According to HSE06 hybrid DFT, Bi$_2$CuSbSe$_5$ (space group Cmc2$_1$, #36) has a computed minimum direct energy gap of 0.66 eV, a computed SOC-corrected band gap of 0.22 eV and a computed E$_g$^dir (with SOC) of 0.22 eV.
According to HSE06 + spin-orbit coupling, mobile electrons in In$_2$Te$_3$ (space group I4$_1$md, #109) has a Seebeck coefficient S at T = 600 K and doping concentration 1e+18 cm⁻³ of -605 μV/K, a Seebeck coefficient S at T = 600 K and doping concentration 1e+19 cm⁻³ of -407 μV/K, a Seebeck coefficient S at T = 600 K and doping concentration 1e+20 cm⁻³ of -219 μV/K and a Seebeck coefficient S at T = 600 K and doping concentration 1e+21 cm⁻³ of -69 μV/K.
At the r2SCAN+U level, MnFeNb$_4$O$_{12}$ (space group P2$_1$, #4) shows a C46 of -7.2 GPa.
At the HSE06 hybrid DFT level, PtNiCuAl$_2$ (space group Cm, #8) shows a density of states within about 0.4 eV of the Fermi energy of 0.347 states/eV per atom.
At the r2SCAN + spin-orbit coupling level, C10H6Ag2N10O6 (space group C2/c) shows a magnitude of the valence-band spin splitting of 0.00 meV, a spin-splitting coefficient α$_{VB}$ of 0.00 eV Å, a conduction-band spin splitting of 0.00 meV and a conduction-band spin-splitting coefficient α of 0.00 eV Å.
According to r2SCAN meta-GGA, V$_8$CN$_2$ (space group C2/m, #12) has a small-sphere absorption in water over the 400–700 nm range of 11 μm²/μm³ and a small-sphere absorption in water over the 700–1350 nm range of 4.3 μm²/μm³.
At the r2SCAN meta-GGA level, Pd8Si2Sb (space group C2/m) shows an average Bader volume of Pd of 16.2 Å^3, an average Bader volume of Si of 9.9 Å^3 and an average Bader volume of Sb of 18.4 Å^3.
According to r2SCAN+rVV10, EuYb$_2$SbBr$_3$ (space group P4/mmm, #123) has an occupation n_4f per Yb atom of 13.9, a normalized first moment of the occupied Yb 4f projected density of states about E$_F$ of -0.24 eV, an occupation n_5s per Sb atom of 1.3, a normalized first moment of the occupied Sb 5s projected density of states about E$_F$ of -9.66 eV, an occupation n_5p per Sb atom of 3.9 and a normalized first moment of the occupied Sb 5p projected density of states about E$_F$ of -2.66 eV.
According to r2SCAN+rVV10, MoP (10-11) (P-6m2) deposited on CdZnTe$_2$ (100) (P-4m2) [zincblende (110)] has a minimum distance across the interface d$_{min}$ of 2.66 Å and a dipole potential step across the interface of -0.62 eV.
At the r2SCAN meta-GGA level, Pt3In5Sn (space group C2/c) shows an occupation n_5d per Pt atom of 9.0, a normalized first moment of the occupied Pt 5d projected density of states about E$_F$ of -3.61 eV, an occupation n_5s per In atom of 1.1, a normalized first moment of the occupied In 5s projected density of states about E$_F$ of -5.99 eV, an occupation n_5p per In atom of 1.9 and a normalized first moment of the occupied In 5p projected density of states about E$_F$ of -3.70 eV.
According to r2SCAN meta-GGA, Y$_4$N$_3$S (space group P6$_3$/mmc, #194) has an interband imaginary permittivity ε″ at 3 eV of 1.2 and an interband imaginary permittivity ε″ at 5 eV of 5.0.
At the HSE06 hybrid DFT level, LiMn$_2$F$_9$ (space group P321, #150) shows a magnetic moment per atom of 0.00 Bohr magnetons per atom.
At the SevenNet-l3i5 (machine-learned potential) level, Cr$_2$Fe (space group P-3m1, #164) (at 2.5 GPa) shows a lowest zone-center optical phonon frequency (negative if imaginary) of 134.9 cm⁻¹.
According to r2SCAN meta-GGA, Sc5PS5 (space group C2/m) has a reflectance (λ = 450 nm) of 24 %, a reflectance (λ = 550 nm) of 18 %, a reflectance (λ = 633 nm) of 12 % and a reflectance (λ = 650 nm) of 10 %.
According to DFT (PBEsol), RuCo$_3$GeSi$_3$ (space group R3, #146) has a mean atomic volume of 11.5 Å^3/atom.
According to r2SCAN+U, RaCaCu$_2$O$_4$ (space group P4/mmm, #123) has a modulus of rigidity of 66 GPa and an E-modulus of 167 GPa.